Crystal & Space group & Method & Remark & Result \\
\hline
SrPb5Cu2S7 & P1 & r²SCAN & - & unit cell volume (15 atoms) 367.8 Å³ \\
copper cobalt tin sulfide (Cu$_2$CoSnS$_4$) & No. 121 & revPBE+D3 & D3 may have made this false & unit cell volume 297.1 Å³; number of atoms in the cell 16 \\
AgBeAs & No. 194 & BEEF-vdW & - & unit cell volume (Z = 2) 104.5 Å³; volume per atom 17.42 Å³ \\
Ca$_2$RhIr$_3$Ge$_4$ & No. 115 & r²SCAN & - & unit cell volume (10 atoms) 179.5 Å³ \\
Pd$_4$CuIn$_5$ & No. 156 & PBEsol & - & conventional cell volume 181.1 Å³; number of atoms in the cell 10; volume per atom 18.11 Å³ \\
ruthenium tetraphosphide (RuP$_4$) & No. 14 & r²SCAN & - & cell volume V (20 atoms) 314.4 Å³; volume per atom 15.72 Å³ \\
La3Y3Al22 & Cm & r²SCAN & - & conventional cell volume (56 atoms) 1129 Å³ \\
holmium(III) telluride (Ho$_2$Te$_3$) & No. 70 & r2SCAN+rVV10 & - & unit cell volume (80 atoms) 2706 Å³ \\
CuSbTe & Pnma & r²SCAN & - & conventional cell volume (12 atoms) 341.3 Å³; volume per atom 28.44 Å³ \\
Cu$_3$AsSe$_4$ & No. 121 & MACE-MPA-0 (machine-learned potential) & - & unit cell volume (Z = 2) 355.9 Å³ \\
TlBr2I & P63/mmc & HSE06 & - & cell volume (8 atoms) 410.3 Å³ \\
Cu$_8$Si & No. 139 & GFN1-xTB (tight binding) & - & cell volume V (Z = 2) 250.1 Å³ \\
NbAsS & No. 71 & HSE06 & - & volume of the unit cell (Z = 4) 206.1 Å³; volume per atom 17.17 Å³ \\
B19 WIr & - & vdW-DF2 & - & volume of the conventional unit cell (4 atoms) 65.04 Å³ \\
MgHg$_6$Se$_5$Te$_2$ & No. 160 & vdW-DF-cx & - & unit-cell volume (hexagonal axes) 1323 Å³; number of formula units Z 3 \\
Zr2TiGa2 & Immm & r²SCAN & - & unit cell volume 190.6 Å³; number of atoms in the cell 10 \\
CF$_2$OS & No. 14 & r2SCAN+D3(BJ) & - & unit-cell volume 306.5 Å³; number of formula units Z 4 \\
MnFe$_2$S$_4$ & No. 82 & r²SCAN & - & volume of the unit cell (14 atoms) 298.1 Å³; volume per atom 21.29 Å³ \\
AuCuCoSn & Ama2 & r²SCAN & - & unit cell volume (Z = 4) 247.2 Å³ \\
calcium tungstate (CaWO$_4$) & No. 216 & HSE06 & - & unit cell volume 781.9 Å³; number of atoms in the cell 24; volume per atom 32.58 Å³ \\
SnZn$_4$Se$_5$ & No. 44 & MACE-MPA-0 (machine-learned potential) & - & volume of the unit cell 524.3 Å³; number of formula units Z 2 \\
MgNi$_2$Al & No. 194 & mBEEF & - & unit cell volume (Z = 2) 109.4 Å³; volume per atom 13.67 Å³ \\
NbPd$_3$Zn$_2$ & No. 123 & GAM & - & cell volume 92.84 Å³; number of atoms in the cell 6 \\
Ca$_2$V$_3$O$_8$ & No. 12 & HSE06 & - & volume of the conventional unit cell (Z = 2) 311.4 Å³; volume per atom 11.98 Å³ \\